Simulation summary

PET-OMat-S (machine-learned potential) gives KLiTe (space group P4/nmm, no. 129) (-1% [001] uniaxial strain) an energy relative to the unstrained structure of 0.216 meV atom⁻¹ and a uniaxial stress σ (positive in tension) of -0.232 GPa.